First-principles data

Within r2SCAN, Th3P4-type zirconium(IV) nitride is found to have a ρ of 7.04 g/cm³, a decomposition energy (negative if stable) of 61 meV atom⁻¹ and a cohesive energy per atom of 6.92 eV atom⁻¹. Measurements on it find a density of 7.15 g/cm³ (cubic (c-Zr3N4)).
tetragonal chromium carbide (Cr5C4) (space group I4/m, No. 87) was studied in r2SCAN, where its ρ equals 5.89 g/cm³, its decomposition energy (negative if stable) equals 37 meV atom⁻¹, its cohesive energy per atom equals 5.29 eV atom⁻¹ and its total DOS at the Fermi energy equals 0.58 per eV per atom.
a-Hf0.74Al0.26O1.05N0.54 was studied in r2SCAN+rVV10 (remark: a learned potential made the glass), where its mass density equals 8.60 g/cm³.
triclinic strontium peroxide (space group P1, No. 1) was studied in r2SCAN, where its ρ equals 4.37 g/cm³, its decomposition energy (negative if stable) equals 224 meV atom⁻¹ and its cohesive energy per atom equals 4.37 eV atom⁻¹. In experiments on SrO2 (I4/mmm), the density is 4.78 g/cm³.
amorphous Sc50Y50 oxide was studied in r2SCAN+rVV10 (remark: a learned potential made the glass), where its mass density equals 4.514 g/cm³, its tensile modulus equals 121 GPa, its average cation coordination number equals 5.93, its mean nearest-neighbour bond distance equals 2.200 Å and its per-atom formation energy equals -3.80 eV atom⁻¹.
SrYSi2 (space group Amm2) was studied in r2SCAN, where its ρ equals 3.942 g/cm³, its average nearest-neighbor distance equals 2.778 Å, its mean interatomic distance between yttrium and its 7 nearest neighbouring atoms equals 3.118 Å and its mean interatomic distance between strontium and its 7 nearest neighbouring atoms equals 3.185 Å.
cubic ordered Mg0.25Zn0.75Te (space group P-43m, No. 215) was studied in r2SCAN+rVV10, where its ρ equals 5.16 g/cm³, its decomposition energy (negative if stable) equals 17 meV atom⁻¹ and its cohesive energy per atom equals 2.75 eV atom⁻¹.
Within r2SCAN, monoclinic Au2CdGeSe3Te (space group Cm, No. 8) is found to have a ρ of 7.199 g/cm³, an average nearest-neighbor distance of 2.493 Å, a lattice parameter along the a axis of 8.660 Å, a unit-cell parameter b of 8.445 Å, a length of lattice vector c of 7.301 Å and a ∠(a, c) of the conventional cell of 125.4 degrees.
a-SnO2–In2O3–ZrO2–ZnO (43.6 mol% SnO2, 21.2 mol% In2O3, 20.6 mol% ZrO2, 14.5 mol% ZnO) was studied in r2SCAN+rVV10 (remark: a learned potential made the glass), where its mass density equals 6.40 g/cm³.
Sc2MgB4N (space group R-3m) was studied in r2SCAN, where its ρ equals 3.48 g/cm³, its decomposition energy (negative if stable) equals 67 meV atom⁻¹, its cohesive energy per atom equals 5.82 eV atom⁻¹ and its total DOS at the Fermi energy equals 0.16 per eV per atom.
Within r2SCAN, Rb3Cd7 (space group Cmmm) is found to have a ρ of 5.01 g/cm³, a decomposition energy (negative if stable) of 32 meV atom⁻¹, a cohesive energy per atom of 1.03 eV atom⁻¹ and a total DOS at the Fermi energy of 0.63 per eV per atom.
Within r2SCAN, monoclinic strontium cobalt molybdenum nitride (SrCoMoN3) (space group P2_1, No. 4) is found to have a ρ of 5.61 g/cm³, a decomposition energy (negative if stable) of 103 meV atom⁻¹, a cohesive energy per atom of 4.99 eV atom⁻¹ and a total DOS at the Fermi energy of 0.16 per eV per atom.
tetragonal iridium aluminum silicide (Ir19Al16Si26) (space group I4/mmm, No. 139) was studied in r2SCAN, where its ρ equals 8.70 g/cm³, its cohesive energy per atom equals 5.79 eV atom⁻¹ and its total DOS at the Fermi energy equals 0.28 per eV per atom.
Within r2SCAN, orthorhombic Dy-Ni-Al compound DyNiAl2 (space group Cmcm, No. 63) is found to have a ρ of 6.50 g/cm³, a decomposition energy (negative if stable) of -33 meV atom⁻¹ and a total DOS at the Fermi energy of 0.39 per eV per atom.
Within HSE06, orthorhombic scandium potassium tin sulfide (ScKSnS4) (space group Imma, No. 74) is found to have a ρ of 3.042 g/cm³, an average nearest-neighbor distance of 2.626 Å, a lattice parameter along the a axis of 7.878 Å, a unit-cell parameter b of 8.037 Å, a length of lattice vector c of 11.42 Å and an average of the 4 shortest interatomic distances from the K site of 2.835 Å.
Within r2SCAN, orthorhombic lead iridium oxide (Pb2IrO6) (space group Pbcn, No. 60) is found to have a ρ of 9.84 g/cm³, a decomposition energy (negative if stable) of 92 meV atom⁻¹, a cohesive energy per atom of 4.22 eV atom⁻¹ and a total DOS at the Fermi energy of 0.16 per eV per atom.
Within r2SCAN+rVV10, a-Ge24Sb28Te23Se25 (at.%) (remark: a learned potential made the glass) is found to have a mass density of 5.418 g/cm³, a tensile modulus of 24.157 GPa, an average number of nearest neighbors per atom of 2.887, a mean nearest-neighbour bond distance of 2.688 Å and a per-atom formation energy of -0.038 eV atom⁻¹.
TiV2O7 (space group Pa-3) was studied in r2SCAN+U, where its ρ equals 2.76 g/cm³ and its decomposition energy (negative if stable) equals -17 meV atom⁻¹.
Within r2SCAN, Mn4CoIrSi2 (space group P-4m2) is found to have a ρ of 9.12 g/cm³.
amorphous La58Nb42 oxide was studied in r2SCAN+rVV10 (remark: a learned potential made the glass), where its mass density equals 5.68 g/cm³.
Fe63.8V11.2P15C10 metallic glass (at.%) was studied in r2SCAN (remark: a learned potential made the glass), where its mass density equals 6.80 g/cm³.
Within r2SCAN, HfOs (space group Pm-3m) is found to have a ρ of 17.93 g/cm³, a decomposition energy (negative if stable) of -236 meV atom⁻¹, a cohesive energy per atom of 8.01 eV atom⁻¹ and a total DOS at the Fermi energy of 0.13 per eV per atom.
Within r2SCAN, tetragonal ordered In0.5Al0.25Ga0.25S (space group I-42m, No. 121) is found to have a ρ of 4.123 g/cm³, an average nearest-neighbor distance of 2.430 Å, a lattice parameter along the a axis of 7.900 Å, a length of lattice vector c of 5.868 Å and an average of the 2 shortest interatomic distances from the S site of 2.270 Å.
hexagonal titanium zirconium nitride (TiZr2N3) (space group P6_3/mmc, No. 194) was studied in r2SCAN, where its ρ equals 5.686 g/cm³, its average nearest-neighbor distance equals 2.134 Å, its lattice parameter along the a axis equals 3.696 Å, its length of lattice vector c equals 13.44 Å and its average of the 4 shortest interatomic distances from the Zr site equals 2.144 Å.
Within r2SCAN, Zr3Ti2Mn3 (space group C2) (no spin) is found to have a ρ of 6.78 g/cm³, a cohesive energy per atom of 4.44 eV atom⁻¹ and a total DOS at the Fermi energy of 1.029 per eV per atom.
trigonal silver beryllium tin sulfide (Ag2Be2SnS5) (space group P-3m1, No. 164) was studied in r2SCAN+rVV10, where its ρ equals 4.57 g/cm³, its decomposition energy (negative if stable) equals 165 meV atom⁻¹, its cohesive energy per atom equals 3.83 eV atom⁻¹ and its total DOS at the Fermi energy equals 0.31 per eV per atom.
Within r2SCAN, cubic chromium germanide (Cr7Ge) (space group Pm-3, No. 200) ((001)-plane biaxial strain: +0.5%) is found to have a ρ of 7.721 g/cm³, an average nearest-neighbor distance of 2.312 Å, a d_min(Cr–first shell) of 2.228 Å, a longest Cr bond length in the first coordination shell of 2.788 Å and a lattice strain perpendicular to the (001) planes of -0.274 %.
Within r2SCAN, orthorhombic Ta-Ga compound TaGa (space group Cmcm, No. 63) is found to have a ρ of 12.87 g/cm³, a decomposition energy (negative if stable) of 53 meV atom⁻¹, a cohesive energy per atom of 5.63 eV atom⁻¹ and a total DOS at the Fermi energy of 0.21 per eV per atom.
a-Si0.94Al0.06O0.24N1.16 was studied in r2SCAN+rVV10 (remark: a learned potential made the glass), where its mass density equals 3.023 g/cm³, its tensile modulus equals 241 GPa, its average cation coordination number equals 4.05, its mean nearest-neighbour bond distance equals 1.737 Å and its per-atom formation energy equals -1.36 eV atom⁻¹.
orthorhombic lithium scandium indium telluride (Li2ScInTe4) (space group Fdd2, No. 43) was studied in HSE06, where its ρ equals 5.413 g/cm³, its average nearest-neighbor distance equals 2.914 Å, its lattice parameter along the a axis equals 13.71 Å, its unit-cell parameter b equals 14.48 Å, its length of lattice vector c equals 8.459 Å and its mean interatomic distance between scandium and its 6 nearest neighbouring atoms equals 2.934 Å.
Ga2SiSe (space group I-42d) was studied in r2SCAN, where its ρ equals 4.42 g/cm³, its decomposition energy (negative if stable) equals 37 meV atom⁻¹ and its cohesive energy per atom equals 3.53 eV atom⁻¹.
Rh3Co (space group Pm-3m) (+1.5% uniaxial strain along [110]) was studied in PBEsol, where its ρ equals 11.75 g/cm³, its average nearest-neighbor distance equals 2.630 Å, its d_min(Rh–first shell) equals 2.630 Å, its longest Rh bond length in the first coordination shell equals 2.672 Å and its average transverse strain equals -0.375 %.